Calculated properties

MoAl5 (P-1, triclinic), germanium on the aluminum site (next to 9 Al and 3 Mo), substituted fraction x = 1/30 by DFT-LDA (remark: doubtful: it includes the strain energy of another functional's geometry) -> substitutional energy 0.83 eV
InGa4P2As3 (R3m, rhombohedral), lead on the indium site, substituted fraction x = 1/4 by PET-OMat-S+D3(BJ) (machine-learned potential) -> substitutional energy 1.06 eV
GeSi5C5Sn (R3), P substituting for Si (site 2 of 3), 1 in 10 by DFT-LDA (remark: doubtful: it includes the strain energy of another functional's geometry) -> substitutional energy 1.10 eV
LuScTa2O8 (P2, monoclinic), niobium on the tantalum site (site 1 of 2), substituted fraction x = 1/4 by GGA-PBE (remark: doubtful) -> substitutional energy 0.70 eV